Calculated properties

Compound	Space group	Functional	Result
NaHClBr	Cm, #8	r²SCAN	unit cell volume (8 atoms) 204.5 Å³
GaAl2BN4	P3m1, #156	TPSS	unit cell volume 77.73 Å³; number of atoms in the cell 8; volume per atom 9.716 Å³